Computed values

crystal & symmetry & functional & remark & result \\
\hline
La2NiRuO6 & P21/c & r2SCAN+U & - & magnetic moment 0.00 μB/formula unit \\
KTiHf₂O₆ & Amm2 & r2SCAN meta-GGA & another spin order may be lower & total moment μ_tot 1.0 μB per formula unit \\
HfNb9C2P7SBr & R3m & r2SCAN+D4 & - & total spin moment 0.00 μB/formula unit \\
LiNi₁₂O₁₃ & R-3m & r2SCAN meta-GGA & - & total magnetic moment per formula unit 0.00 μB \\
SrCu₂GeSe₄ & Ama2 & r2SCAN+rVV10 & - & total spin moment per formula unit 0.00 μB \\
CsCuMgF₆ & Imma & DFT (PBE) & - & magnetic moment per formula unit 0.00 μB \\
NaCuMgTe2 & P3m1 & r2SCAN+rVV10 & - & net magnetic moment 0.00 μB per formula unit \\
CuC₂N₂S₂ & P-1 & DFT (PBEsol) & not the ground state & total spin moment per formula unit 1.00 μB \\
KGaF₄ & P2₁/m & r2SCAN+rVV10 & - & net magnetic moment 0.00 μB per formula unit \\
LaMnCo & Imma & DFT (PBEsol) & another spin order may be lower & total spin moment 3.13 μB per formula unit \\
Ni2PtGa & Cmcm & r2SCAN meta-GGA & the magnetic order is undecided & magnetic moment 0.00 μB per formula unit \\
LiCeSi2 & Pnma & r2SCAN meta-GGA & - & total magnetic moment per formula unit 0.00 Bohr magnetons \\
Ta₁₉Nb₄TlBi & P4mm & r2SCAN meta-GGA & - & total magnetic moment per formula unit 0.00 μB \\
Ca2Pd2Pt2As3 & I-4m2 & r2SCAN meta-GGA & - & magnetic moment 0.00 μB per formula unit \\
K₁₆LiV₈Mn₇H₄₈ & R3m & r2SCAN+rVV10 & - & magnetic moment 30.00 μB/formula unit \\
Ba₄Bi₃ & I-43d & r2SCAN meta-GGA & - & total magnetic moment 0.00 μB/formula unit \\
CsRb₂P & Fm-3m & r2SCAN meta-GGA & - & total spin moment 0.00 μB per formula unit \\
CsYHgS₃ & Cmcm & HSE06+D3 & - & total spin moment per formula unit 0.00 μB \\
BiAsS₃ & P2₁2₁2₁ & r2SCAN+rVV10 & - & total moment μ_tot 0.00 μB per formula unit \\
NaPd₃H₄ & Cmmm & r2SCAN meta-GGA & - & total spin moment per formula unit 0.00 μB \\
Ga₂Se₅ & C2/m & r2SCAN+rVV10 & - & magnetic moment per formula unit 0.00 μB \\
NbCo & Pm-3m & PW91 & - & net moment per formula unit 1.67 μB \\
PbCu₂O₂ & C2/c & r2SCAN+U & - & total spin moment 0.00 μB/formula unit \\
rock-salt NiO & - & r2SCAN+rVV10 & - & total spin moment 0.00 μB per formula unit \\